Task: estimate the r2SCAN+rVV10 result for C10H10Cl2N2 (C2/c).
Answer: ΔE_hull 222 meV per atom, cohesive energy per atom 4.85 eV/atom and density 1.58 g/cm^3

Task: estimate the r²SCAN result for Y6In5Ga intermetallic (Cmmm).
Answer: B0 62 GPa

Task: estimate the r2SCAN+rVV10 result for As2Te2S (R-3m).
Answer: maximum phonon frequency 259 1/cm, zone-center wavenumber νLO of the highest longitudinal mode 255 1/cm, ⟨ωph⟩ 122 1/cm, Debye temperature ΘD based on the mean phonon frequency ⟨ω⟩ 235 K, widest gap in the phonon density of states 0 1/cm and ZPVE 22.8 meV per atom

Q: What does r²SCAN give for CaMgTl2 intermetallic (Fm-3m)?
A: The ⟨V_Bader⟩(Ca) is 14.8 Å³, the ⟨V_Bader⟩(Mg) is 9.8 Å³ and the ⟨V_Bader⟩(Tl) is 39.6 Å³.

Q: What does r²SCAN give for PtCuGa intermetallic (P3m1)?
A: The Vzz at the Cu nucleus is -1.14 ×10²¹ V/m², the ηQ(Cu) is 0.00, the absolute value of the nuclear quadrupole coupling constant of copper is 6.07 MHz, the maximum copper nuclear quadrupole resonance (NQR) frequency is 3.04 MHz, the Vzz at the Ga nucleus is 9.53 ×10²¹ V/m² and the ηQ(Ga) is 0.00.

Q: What does LDA give for PtCu2Al4 intermetallic (C2/m)?
A: The average volume per atom is 14 Å^3/atom.

Q: What does PBEsol give for a neutral Sn-on-Pb antisite (site 1 of 4) in Pb4Cd3SnSe8 (Pm) (32-atom cell, from the pure elements)?
A: The formation energy is 0.2 eV.

Task: estimate the r2SCAN with HSE06 band edges result for a S-on-F substitution (S_F) in strontium zirconium fluoride SrZrF6 (Cmme) (site 8m at 0 0.08 0.15) (remark: further charges may be stable).
Answer: spectral width of the emission at room temperature (e⁻ capture, initial q = 0) 0.80 eV

Q: What does r2SCAN+rVV10 give for an orthorhombic PdSe2(001)/tetragonal PrSF(001) junction?
A: The work of separation W_sep is 0.56 J/m2, the minimum distance across the interface d_min is 3.30 Å and the interface dipole potential step ΔV is -0.53 eV.

Q: What does r2SCAN+rVV10 give for Ba4SnTeBr2 (P2/m)?
A: The Ba 5p orbital occupancy per atom is 6.0, the DOS-weighted average of E − EF over occupied Ba 5p states is -14.43 eV, the Sn 5s orbital occupancy per atom is 1.7, the DOS-weighted average of E − EF over occupied Sn 5s states is -6.08 eV, the Sn 5p orbital occupancy per atom is 4.5 and the DOS-weighted average of E − EF over occupied Sn 5p states is -0.62 eV.

Task: estimate the r²SCAN result for AgIn6Sn2 (C2/m).
Answer: ⟨V_Bader⟩(Ag) 22.8 Å³, ⟨V_Bader⟩(In) 26.6 Å³ and ⟨V_Bader⟩(Sn) 28.9 Å³

Task: estimate the r²SCAN result for V3Fe4Zn (R-3m).
Answer: N(EF) 0.79 per eV per atom